First-principles data

formula	space group	functional	layer thickness between outermost atomic planes [Å]	bulk interlayer spacing [Å]	minimum interatomic separation between neighbouring layers [Å]
rhombohedral PdSe$_{2}$ (palladium selenide)	R$\bar{3}$m, No. 166	r²SCAN+rVV10	2.67	5.28	3.40